DFT results

## TlTb2 (Pmmn, No. 59)
r²SCAN results
L*: 75
CIE 1976 a* coordinate: 0.00
CIE b*: 4
C*ab: 4

## CuC5NH3I4 (P-1, No. 2)
r2SCAN+rVV10 results
ΔE_hull: 282 meV atom⁻¹
atomisation energy per atom: 4.23 eV per atom
ρ: 3.94 g/cc
formation enthalpy with spin-orbit coupling: 0.084 eV per atom

## Zr3Ti2Ga3 (P63/mcm), (0001) surface, ending in Zr3Ga3 over 2 Ti
r²SCAN results
work function φ: 3.94 eV

## Cs2NpBr4Cl2 (C2/m)
r2SCAN+U results
ΔE_hull: 7 meV atom⁻¹
ρ: 4.48 g/cc

## CsC2O2 (C2/m, No. 12)
r²SCAN results
bulk modulus B: 19 GPa

## MgCu2Cl4 (Aem2, No. 39), under an applied pressure of 0.5 GPa
r2SCAN0 results
calculated band gap: 3.89 eV

## WTe2/MoS2 vdW heterojunction
r2SCAN+rVV10 with HSE06 band edges results
remark: this method failed a lab check: barrier for holes
VBO (MoS2 relative to WTe2): -1.45 eV

## GaN, Sr_Ga defect
HSE results
E_ZPL (electron capture, initial charge 0): 2.24 eV
E_rel (e⁻ capture at q = 0): 0.65 eV
mean phonon energy of the q → q − 1 electron-capture transition with q = 0: 54 meV
lower limit of the Huang-Rhys parameter for electron capture at q = 0: 12.0
classical barrier for nonradiative electron capture in the 0 charge state: 0.98 eV
vertical emission energy for radiative electron capture by the 0 state: 1.59 eV

## Pt3YSi (I4mm, No. 107)
r²SCAN results
Vzz at the Y nucleus: 4.30 ×10²¹ V/m²
Y-site field-gradient asymmetry parameter: 0.00
Vzz at the Si nucleus: -3.15 ×10²¹ V/m²
Si-site field-gradient asymmetry parameter: 0.00

## Hf2BeSrN4 (Cmcm, No. 63)
r²SCAN results
electron DOS effective mass: 0.41 m_e
CB effective density of states at 300 K: 6.5e+18 cm⁻³
energy difference between the first and second conduction bands: 0.63 eV
hole effective mass mh*: 0.64 m_e
effective hole mass for density of states calculations: 0.81 m_e
effective density of states at the valence band edge at 300 K: 1.8e+19 cm⁻³

## ordered BaGa0.5Al1.5 (Pmm2, No. 25)
r²SCAN results
Ba 5p orbital occupancy per atom: 6.0
EF-referenced center of mass of the occupied Ba 5p partial DOS: -13.81 eV
Ga 4s orbital occupancy per atom: 1.2
EF-referenced center of mass of the occupied Ga 4s partial DOS: -6.34 eV
Ga 4p orbital occupancy per atom: 2.7
EF-referenced center of mass of the occupied Ga 4p partial DOS: -1.86 eV

## MgAgF3 (Pnma, No. 62)
r²SCAN results
conduction-band effective mass along c: 0.48 m_e
electron effective mass me* along the a direction: 0.50 m_e
electron effective mass along the b axis: 0.50 m_e

## Li2Rb2SeTe (P4mm, No. 99)
PET-MAD-S 1.6 (machine-learned potential) results
lowest optical-branch frequency at the BZ center (negative for an imaginary mode): 61.54 cm-1

## Mn3K2Br2Cl6 (R-3m, No. 166)
r2SCAN+U+rVV10 results
VB1–VB2 splitting in the spin channel of the VBM: 0.00 eV

## Ga5As3Te3 (Cm, No. 8)
HSE results
ΔHf: -0.41 eV per atom

## SnGe2S6 (C2/c)
r2SCAN+rVV10 results
ΔHf: -0.37 eV per atom